Task: estimate the HSE06 result for Ta3Te (Pm-3n).
Answer: unit cell volume 145.6 Å³ and number of atoms in the cell 8

Q: What does HSE06 give for NiCrO4 (P2/c)?
A: The cell volume (12 atoms) is 114.8 Å³.

Task: estimate the LDA result for Ag3CuCl2Br2 (R-3m).
Answer: volume of the conventional unit cell (hexagonal axes, Z = 3) 460.5 Å³ and volume per atom 19.19 Å³

Q: What does r2SCAN give for Sc6Pt2Ga (Immm)?
A: The volume of the conventional unit cell (Z = 4) is 755.6 Å³.